Computed values

[DFT (r2SCAN)] Ho2Be2SiO7 (P-421m): 298 K rms displacement ⟨u_c²⟩^(1/2) of holmium atoms = 0.064 Å, square root of the mean-square displacement (MSD) of Ho along an axis normal to c at 298 K = 0.060 Å, 298 K rms displacement ⟨u_c²⟩^(1/2) of beryllium atoms = 0.066 Å, square root of the mean-square displacement (MSD) of Be along an axis normal to c at 298 K = 0.070 Å, 298 K rms displacement ⟨u_c²⟩^(1/2) of silicon atoms = 0.057 Å, square root of the mean-square displacement (MSD) of Si along an axis normal to c at 298 K = 0.054 Å
[DFT (r2SCAN)] BaCa(CO3)2 (P21/m): rms displacement u_rms of C along [100] at T = 298 K = 0.088 Å, b-axis RMS displacement of C at 298 K = 0.095 Å, 298 K rms displacement ⟨u_c²⟩^(1/2) of carbon atoms = 0.097 Å, rms displacement u_rms of O along [100] at T = 298 K = 0.112 Å, b-axis RMS displacement of O at 298 K = 0.115 Å, 298 K rms displacement ⟨u_c²⟩^(1/2) of oxygen atoms = 0.129 Å
[r2SCAN+rVV10] MnPS3 (R-3): 298 K rms displacement ⟨u_c²⟩^(1/2) of manganese atoms = 0.150 Å, square root of the mean-square displacement (MSD) of Mn along an axis normal to c at 298 K = 0.107 Å, 298 K rms displacement ⟨u_c²⟩^(1/2) of phosphorus atoms = 0.113 Å, square root of the mean-square displacement (MSD) of P along an axis normal to c at 298 K = 0.085 Å, 298 K rms displacement ⟨u_c²⟩^(1/2) of sulfur atoms = 0.125 Å, square root of the mean-square displacement (MSD) of S along an axis normal to c at 298 K = 0.098 Å
[DFT (r2SCAN)] Ge7Si9 (Pm): rms displacement u_rms of Ge along [100] at T = 298 K = 0.082 Å, b-axis RMS displacement of Ge at 298 K = 0.082 Å, 298 K rms displacement ⟨u_c²⟩^(1/2) of germanium atoms = 0.079 Å, rms displacement u_rms of Si along [100] at T = 298 K = 0.082 Å, b-axis RMS displacement of Si at 298 K = 0.081 Å, 298 K rms displacement ⟨u_c²⟩^(1/2) of silicon atoms = 0.078 Å
[r2SCAN+U] V2CaO4 (Fddd): rms displacement u_rms of O along [100] at T = 298 K = 0.083 Å, b-axis RMS displacement of O at 298 K = 0.080 Å, 298 K rms displacement ⟨u_c²⟩^(1/2) of oxygen atoms = 0.080 Å
[DFT (r2SCAN)] Cr4AlPdS8 (I-4m2): 298 K rms displacement ⟨u_c²⟩^(1/2) of sulfur atoms = 0.081 Å, square root of the mean-square displacement (MSD) of S along an axis normal to c at 298 K = 0.079 Å
[DFT (r2SCAN)] tetragonal VLaO4 (I41/amd): 298 K rms displacement ⟨u_c²⟩^(1/2) of lanthanum atoms = 0.062 Å, square root of the mean-square displacement (MSD) of La along an axis normal to c at 298 K = 0.086 Å, 298 K rms displacement ⟨u_c²⟩^(1/2) of vanadium atoms = 0.058 Å, square root of the mean-square displacement (MSD) of V along an axis normal to c at 298 K = 0.086 Å, 298 K rms displacement ⟨u_c²⟩^(1/2) of oxygen atoms = 0.089 Å, square root of the mean-square displacement (MSD) of O along an axis normal to c at 298 K = 0.116 Å
[r2SCAN+rVV10] HfCs2S3 (Cmcm): rms displacement u_rms of Cs along [100] at T = 298 K = 0.161 Å, b-axis RMS displacement of Cs at 298 K = 0.151 Å, 298 K rms displacement ⟨u_c²⟩^(1/2) of cesium atoms = 0.176 Å, rms displacement u_rms of Hf along [100] at T = 298 K = 0.124 Å, b-axis RMS displacement of Hf at 298 K = 0.102 Å, 298 K rms displacement ⟨u_c²⟩^(1/2) of hafnium atoms = 0.090 Å